Calculated properties

When RaZrO₃ (#221) is calculated with PBEsol, quasi-harmonic to first order, at constant pressure, the PBEsol specific heat at constant pressure at 300 K is 106.5 J/(mol K).
We ran r2SCAN+rVV10, harmonic, at constant volume on DyB₃O₆ (#1) and found that its harmonic vibrational heat capacity at 298 K calculated with r2SCAN is 138 J/(mol K).
When hexagonal Na₃Sb is calculated with PET-OMAD-S (machine-learned potential), the frequency of the lowest Γ-point optical mode (negative values denote imaginary frequencies) is 45.68 cm⁻¹, the α_V/3 (300 K) is 27.55 ×10⁻⁶ K⁻¹, the α_⊥c(300 K) is 35.38 ×10⁻⁶ K⁻¹, the CTE ∥ c at 300 K is 11.88 ×10⁻⁶ K⁻¹, the Grüneisen constant γ at 300 K is 1.160 and the C_p at 300 K is 99.48 J/(mol K).
We ran a learned potential, harmonic, on a structure that the potential relaxed and DFT didn't on TaRhGe (#62) (element: Ge) and found that its upper-to-lower edge frequency ratio of the lowest phonon band gap (machine-learning potential, 1 if no gap) is 1.08, its E_ZP (ML potential) is 33.1 meV atom⁻¹, its harmonic lattice entropy at 298 K from ML force field phonons is 96.0 J/(mol K), its MLIP-predicted mean germanium phonon frequency is 230 cm⁻¹ and its √⟨u²⟩ per Cartesian direction for Ge at T = 298 K (machine-learned force field) is 0.062 angstrom.
We ran a learned potential, quasi-harmonic to first order, at constant pressure, on a structure that the potential relaxed and DFT didn't on CaBe2Ge2-type NdNi₂As₂ and found that its C_p at 300 K (MLIP) is 120.5 J/(mol K).
We ran PET-OMAD-S (machine-learned potential) on MgCaO₂ (#166) and found that its standard entropy at 298.15 K is 70.32 J/(mol K).
When Rb₂PdAs₂ (#63) (temperature: 600) is calculated with self-consistent phonons (a learned potential corrected by r2SCAN+rVV10, on DFT's structure as the potential relaxed it when warm), the minimum static SCPH frequency in the supercell at 600 K with a machine-learned potential corrected to r2SCAN is 19 cm⁻¹, the SCPH static frequency of the lowest cell-doubling phonon at 600 K with an r2SCAN-corrected MLIP is 25 cm⁻¹, the static SCPH frequency of the lowest zone-center optical mode at 600 K using an r2SCAN-corrected MLIP is 43 cm⁻¹, the anharmonicity measure σ at 600 K from SCPH with an r2SCAN+rVV10-corrected potential is 0.36, the vibrational free energy F_vib at T = 600 K (SCPH, r²SCAN-corrected ML potential) is -232.2 meV atom⁻¹ and the SCPH phonon entropy S_ph(600 K) from an ML potential with an r²SCAN correction is 313.5 J/(mol K).
We ran r2SCAN+rVV10, harmonic, at constant volume on Cs₂SrBr₂Cl₂ (#139) and found that its harmonic vibrational heat capacity at 298 K calculated with r2SCAN is 170.8 J/(mol K).